Calculated properties

With r2SCAN with spin–orbit coupling, we obtain for CrMnIr$_{6}$ intermetallic (space group P4/mmm) a spin magnetisation of 0.38 T.

Calculations on FePd$_{6}$Pt$_{5}$ intermetallic (space group Immm) with r2SCAN with spin–orbit coupling yield a spin magnetisation of 0.44 T.

Calculations on CoIr$_{3}$ intermetallic (space group I4/mmm) with r2SCAN with spin–orbit coupling yield a spin magnetisation of 0.56 T.

Calculations on TaNi$_{9}$In$_{2}$ intermetallic (space group P4/mmm) with r2SCAN with spin–orbit coupling yield a spin magnetisation of 0.06 T.

With r2SCAN with spin–orbit coupling, we obtain for La2Mg4CoRh (space group Amm2) a spin magnetisation of 0.09 T.

Calculations on Fe$_{3}$Co intermetallic (space group P4/nmm) with r2SCAN with spin–orbit coupling yield a spin magnetisation of 2.50 T. Measurements on Fe3Co (phase not stated) find a saturation magnetisation of 2.504 T (298 K).

Calculations on Fe$_{2}$Pd$_{2}$Au intermetallic (space group C2/m) with r2SCAN with spin–orbit coupling yield a spin magnetisation of 1.12 T.

Calculations on MnCo5 (space group P-62m) with r2SCAN with spin–orbit coupling yield a spin magnetisation of 2.17 T.

With r2SCAN with spin–orbit coupling, we obtain for iron nickel arsenide (Fe$_{2}$Ni$_{8}$As) (space group C2/m) a spin magnetisation of 1.02 T.

With r2SCAN with spin–orbit coupling, we obtain for copper aluminum fluoride (Cu$_{2}$AlF$_{6}$) (space group Pnnm) a spin magnetisation of 0.11 T.

With r2SCAN with spin–orbit coupling, we obtain for Fe$_{3}$Pd$_{3}$Pt$_{2}$ intermetallic (space group Pmmm) a spin magnetisation of 1.20 T.

Calculations on Mo2FeGaN (space group P4/mmm) with r2SCAN with spin–orbit coupling yield a spin magnetisation of 0.28 T.

Calculations on calcium silver chromium chloride (CaAgCrCl$_{6}$) (space group P$\bar{3}$1c) with r2SCAN with spin–orbit coupling yield a spin magnetisation of 0.16 T.

With r2SCAN with spin–orbit coupling, we obtain for VNi15In4 (space group P4/mmm) a spin magnetisation of 0.13 T.

Calculations on strontium copper chloride (Sr$_{2}$CuCl$_{6}$) (space group P2$_{1}$/c) with r2SCAN with spin–orbit coupling yield a spin magnetisation of 0.05 T.

Calculations on nickel platinum germanide (Ni$_{12}$PtGe$_{3}$) (space group P4/mmm) with r2SCAN with spin–orbit coupling yield a spin magnetisation of 0.26 T.

With r2SCAN with spin–orbit coupling, we obtain for Mn$_{2}$NiPd$_{5}$ intermetallic (space group I4/mmm) a spin magnetisation of 1.03 T.

Calculations on NbVMnNi₉ (space group #160) with r2SCAN with spin–orbit coupling yield a spin magnetisation of 0.44 T.

With r2SCAN with spin–orbit coupling, we obtain for RhPdPt4 (space group Fddd) a spin magnetisation of 0.34 T.

With r2SCAN with spin–orbit coupling, we obtain for LaHfCo$_{10}$ intermetallic (space group Pmmm) a spin magnetisation of 1.06 T.

Calculations on strontium manganese sulfide (SrMn$_{4}$S$_{8}$) (space group R$\bar{3}$m) with r2SCAN with spin–orbit coupling yield a spin magnetisation of 0.19 T.

Calculations on TaMn$_{3}$Ni$_{12}$ intermetallic (space group P4/mmm) with r2SCAN with spin–orbit coupling yield a spin magnetisation of 1.04 T.

With r2SCAN with spin–orbit coupling, we obtain for lutetium iron silicide (LuFe$_{2}$Si$_{2}$) (space group I4/mmm) a spin magnetisation of 0.77 T.

With r2SCAN with spin–orbit coupling, we obtain for Zr2CoNi6 (space group C2/m) a spin magnetisation of 0.23 T.

With r2SCAN with spin–orbit coupling, we obtain for Fe2Co2Ni (space group I4/mmm) a spin magnetisation of 2.18 T.

With r2SCAN with spin–orbit coupling, we obtain for RbGeVTe3 (space group P21/m) a spin magnetisation of 0.12 T.

Calculations on YCo$_{9}$Zn$_{2}$ intermetallic (space group P4/mbm) with r2SCAN with spin–orbit coupling yield a spin magnetisation of 1.12 T.

With r2SCAN with spin–orbit coupling, we obtain for Ti$_{4}$Nb$_{2}$In intermetallic (space group C2/m) a spin magnetisation of 0.43 T.

With r2SCAN with spin–orbit coupling, we obtain for CoNi$_{4}$Ru intermetallic (space group C2/m) a spin magnetisation of 1.11 T.

Calculations on Fe2P3S (space group Pm) with r2SCAN with spin–orbit coupling yield a spin magnetisation of 0.05 T.

Calculations on chromium vanadium telluride (CrVTe$_{4}$) (space group C2/m) with r2SCAN with spin–orbit coupling yield a spin magnetisation of 0.30 T.

Calculations on manganese palladium sulfide (Mn$_{5}$PdS$_{8}$) (space group F$\bar{4}$3m) with r2SCAN with spin–orbit coupling yield a spin magnetisation of 0.41 T.